{"compound": "RbLiAmO3", "space_group": "Cmcm, No. 63", "method": "r2SCAN", "quadrupole coupling size (Li) [MHz]": 0.126, "highest NQR line (Li) [MHz]": 0.067}
{"compound": "Au4In7Sn", "space_group": "P-43m, No. 215", "method": "MS-PBEl", "remark": "doubtful", "density of states within about 0.4 eV of the Fermi level [states/eV per atom]": 0.313}
{"compound": "Cd3Ni3(AsO4)4", "space_group": "P21/c, No. 14", "method": "r²SCAN+U", "volume [Å³/atom]": 12.9}
{"compound": "MgAsSe2Br", "space_group": "C2/m", "system": "on the lattice of MgSbSe2Br", "method": "M06-SX", "computed band gap [eV]": 1.89}
{"compound": "Na4Y3PaSe8", "space_group": "R-3m, No. 166", "method": "r²SCAN+rVV10", "mean Bader basin volume (Na) [Å³]": 9.4, "mean Bader basin volume (Y) [Å³]": 15.4, "mean Bader basin volume (Pa) [Å³]": 22.0, "mean Bader basin volume (Se) [Å³]": 37.4}
{"compound": "EuMg2Sb2", "space_group": "P-3m1", "method": "r²SCAN+rVV10", "rms displacement along one axis at 0 K (Eu) [Å]": 0.039, "rms displacement along one axis at 0 K (Mg) [Å]": 0.060, "rms displacement along one axis at 0 K (Sb) [Å]": 0.039}
{"compound": "diamond cubic Si", "space_group": "Fd-3m", "system": "Bi on Si's site next to Te on Si's site", "method": "HSE06", "transition level above valence band (+3/+1) [eV]": 0.11, "transition level below conduction band (+3/+1) [eV]": 1.04, "transition level above valence band (+1/0) [eV]": 1.06, "transition level below conduction band (+1/0) [eV]": 0.09}
{"compound": "Ba2Pd6BiSb", "space_group": "C2/m, No. 12", "method": "r²SCAN+rVV10", "mean Bader basin volume (Ba) [Å³]": 27.2, "mean Bader basin volume (Pd) [Å³]": 22.3, "mean Bader basin volume (Bi) [Å³]": 28.1, "mean Bader basin volume (Sb) [Å³]": 24.4}
{"compound": "BaCa2MgCu", "space_group": "P4/mmm, No. 123", "method": "r2SCAN", "states at the Fermi level [per eV per atom]": 0.72}
{"compound": "Ba3Rh4Ge4", "space_group": "I-43m, No. 217", "method": "r2SCAN", "interband ε2 (3 eV)": 10, "interband ε2 (5 eV)": 6.6}
{"compound": "Na4Pt3", "space_group": "P6/mmm, No. 191", "method": "r2SCAN", "formation energy [eV/atom]": -0.27}
{"compound": "ZrRh7", "space_group": "Fm-3m, No. 225", "method": "r2SCAN", "colour CIELAB (L*)": 88, "colour CIELAB (a*)": 0.00, "colour CIELAB (b*)": 6, "colour CIELAB (C*)": 6}